Calculated properties

Q: What does r2SCAN+SOC give for hexagonal MnNiGa [P63/mmc]?
A: The Ni orbital moment for magnetization along the c axis is 0.022 μ_B and the mL(Ni) with spins along the a direction is 0.025 μ_B.

Task: estimate the r2SCAN+SOC result for tetragonal Sc₅CoCu₄ [P4/mmm, #123].
Answer: Co orbital moment for magnetization along the c axis 0.043 μ_B and mL(Co) with spins along the a direction 0.044 μ_B

Task: estimate the r2SCAN+SOC result for tetragonal RaCrF₄ [I4/mcm, #140].
Answer: mL(Cr) with spins along the a direction -0.022 μ_B

Task: estimate the r2SCAN+SOC result for cubic VFe₃ [Fm3̄m, #225].
Answer: mL(V) with spins along the a direction -0.026 μ_B

Q: What does r2SCAN+SOC give for tetragonal LiTl₂MnF₆ [I4/mmm, #139]?
A: The Mn orbital moment for magnetization along the c axis is -0.027 μ_B.

Task: estimate the r2SCAN+SOC result for CrTiSbO6 [P42nm].
Answer: Cr orbital moment for magnetization along the c axis -0.026 μ_B and mL(Cr) with spins along the a direction -0.027 μ_B

Q: What does r2SCAN+SOC give for Fe3Co [P4/mmm]?
A: The Co orbital moment for magnetization along the c axis is 0.065 μ_B and the mL(Co) with spins along the a direction is 0.063 μ_B.

Task: estimate the r2SCAN+SOC result for tetragonal TaV₄Fe₅ [P4/mmm, #123].
Answer: Ta orbital moment for magnetization along the c axis -0.004 μ_B

Q: What does r2SCAN+SOC give for tetragonal Cs₂RuBr₅Cl [I4mm, #107]?
A: The Ru orbital moment for magnetization along the c axis is 0.016 μ_B, the Cl orbital moment for magnetization along the c axis is 0.000 μ_B, the mL(Ru) with spins along the a direction is 0.179 μ_B and the mL(Cl) with spins along the a direction is 0.002 μ_B.

Q: What does r2SCAN+SOC give for tetragonal FePt₄Au [P4/mmm, #123]?
A: The Au orbital moment for magnetization along the c axis is 0.001 μ_B and the mL(Au) with spins along the a direction is 0.006 μ_B.

Task: estimate the r2SCAN+SOC result for orthorhombic W₂MoMnB₄ [Pmm2, #25].
Answer: mL(Mo) with spins along the a direction -0.009 μ_B, mL(Mn) with spins along the a direction 0.070 μ_B, orbital magnetic moment of molybdenum with spins along the b axis 0.003 μ_B and orbital magnetic moment of manganese with spins along the b axis 0.094 μ_B

Task: estimate the r2SCAN+SOC result for HfCo4Cu [F-43m].
Answer: mL(Hf) with spins along the a direction -0.025 μ_B, mL(Co) with spins along the a direction 0.088 μ_B and mL(Cu) with spins along the a direction 0.005 μ_B

Q: What does r2SCAN+SOC give for tetragonal CoNi₄Pd₃ [I4/mmm, #139]?
A: The Co orbital moment for magnetization along the c axis is 0.076 μ_B, the Ni orbital moment for magnetization along the c axis is 0.066 μ_B, the mL(Co) with spins along the a direction is 0.079 μ_B and the mL(Ni) with spins along the a direction is 0.067 μ_B.

Q: What does r2SCAN+SOC give for orthorhombic VCr₂Ir₃ [Cmmm, #65]?
A: The orbital magnetic moment of chromium with spins along the b axis is 0.047 μ_B and the mL(Cr) with spins along the a direction is 0.048 μ_B.

Q: What does r2SCAN+SOC give for η-carbide-type W₃Co₃N?
A: The mL(W) with spins along the a direction is -0.025 μ_B.

Q: What does r2SCAN+SOC give for tetragonal CrNi₆Au [P4/mmm, #123]?
A: The Au orbital moment for magnetization along the c axis is 0.035 μ_B and the mL(Au) with spins along the a direction is 0.024 μ_B.